Q: What does r²SCAN+rVV10 give for calcium dicarbide-III?
A: The net moment is 0.00 μB/formula unit.

Task: estimate the PBEsol+SOC result for C14H24CoN2O15P4 (C2/c) (remark: doubtful: the run may have ended in a false, metastable or unconverged electronic or spin state; another spin order may be lower).
Answer: total magnetic moment 1.01 μB per formula unit

Q: What does r2SCAN meta-GGA give for Cs3Ag3Bi2 (Cmce)?
A: The total magnetic moment per formula unit is 0.00 μB.

Task: estimate the AM05 result for Ni10SnSi (C2/m) (remark: another spin order may be lower).
Answer: total magnetic moment 1.57 μB/formula unit

Q: What does DFT (PBE) give for YFO (R-3c) (remark: other calculations of this phase find no net moment)?
A: The magnetic moment per formula unit is 2.13 μB.

Q: What does r2SCAN meta-GGA give for CoPt2Pd2 (I4mm) (remark: another spin order may be lower)?
A: The total magnetic moment per formula unit is 3.24 μB.

Task: estimate the r²SCAN+rVV10 result for Rb3SbTe3 (P213).
Answer: net magnetic moment 0.00 μB/formula unit

Q: What does r²SCAN+rVV10 give for 2H-TaS2 (P63/mmc)?
A: The magnetic moment per formula unit is 0.00 μB.

Q: What does r2SCAN meta-GGA give for LiCa2Ga (Amm2)?
A: The magnetic moment is 0.00 μB per formula unit.

Task: estimate the HSE06 hybrid DFT result for NaZnP (P63/mmc).
Answer: magnetic moment 0.00 μB/formula unit

Task: estimate the r²SCAN+rVV10 result for RbNaAl2Bi2Sb6 (Pmn21).
Answer: magnetic moment 0.00 μB per formula unit

Q: What does r²SCAN+rVV10 give for caesium calcium iodide (Cmcm)?
A: The total spin moment is 0.00 μB/formula unit.